Ti2CoIr9 (space group P4/mmm) was studied in r²SCAN, where its Co quadrupolar coupling constant CQ (absolute value) equals 24.1 MHz and its max. NQR freq. (Co) equals 5.16 MHz.
Within r²SCAN, As1 Sc4 Se2 Te1 (space group P2/m) is found to have a lightness (L*) of 56, a CIE a* of 1, a colour coordinate b* of -4 and a C* of 4.
F1 H3 K4 (space group I4/mmm) (at 6 GPa) was studied in PBEsol, where its minimum optical phonon frequency ω_min at the Γ point (imaginary modes negative) equals 73.74 cm^-1, its mean electronic dielectric constant ε∞ equals 2.764, its directionally averaged long-wavelength refractive index equals 1.663 and its Δn (ne − no) equals -0.009.
Within r²SCAN, Fe1 Ge1 Ti1 (space group P6̄2m) is found to have a mean net atomic charge of Ti from Bader analysis of 1.36 e, a mean net atomic charge of Fe from Bader analysis of -0.17 e and a mean net atomic charge of Ge from Bader analysis of -1.18 e.
Within r²SCAN, Rh2 Si2 Tb1 (space group I4/mmm) is found to have a ΔHf of -1.2 eV per atom.
Within r2SCAN+rVV10, PbBiS2Br (space group P21/m) is found to have an energy above the convex hull of 75 meV per atom, a cohesion energy of 3.26 eV per atom, a density of 6.19 g/cm^3 and a formation energy with SOC of -0.499 eV per atom.
Within r2SCAN+rVV10, Bi3 N2 Sr9 (space group P3̄m1) is found to have a real part of the dielectric function at 633 nm of 5.8 and an Im(ε) at 633 nm of 1.5.
Within r²SCAN, Al1 In1 Y2 (space group Amm2) is found to have a DOS at EF of 0.62 per eV per atom.